DFT-PBEsol gives orthorhombic CaPb2Zr3O9 (space group Amm2, orthorhombic) a cell volume V of 429.7 Å³ and a number of formula units Z of 2.
DFT-PBEsol gives tetragonal Rb2TiBrCl5 (space group I4mm, tetragonal) a cell volume of 500.1 Å³, a number of atoms in the cell of 18 and a volume per atom of 27.78 Å³.
rev-vdW-DF2 gives W2MoSe6 (space group P-6m2) a conventional cell volume of 190.8 Å³ and a number of atoms in the cell of 9.
DFT (r2SCAN) gives tetragonal HfNb3P2 (space group I4mm, tetragonal) a cell volume of 197.4 Å³ and a number of formula units Z of 2.
DFT-PBEsol gives trirutile NiTa2O6 a unit cell volume of 201.2 Å³ and a number of formula units Z of 2.
DFT-PBEsol predicts that monoclinic Ca4Ag2BiSbS8 (space group C2/m, monoclinic) has a unit-cell volume of 700.6 Å³, a number of atoms in the cell of 32 and a volume per atom of 21.90 Å³.
DFT-PBEsol predicts that orthorhombic SrCaPt2Al6 (space group Amm2, orthorhombic) has a conventional cell volume of 398.7 Å³ and a number of formula units Z of 2.
PET-OMat-S (machine-learned potential) predicts that orthorhombic SrAuAg (space group Pnma, orthorhombic) has a unit cell volume (Z = 4) of 308.8 Å³.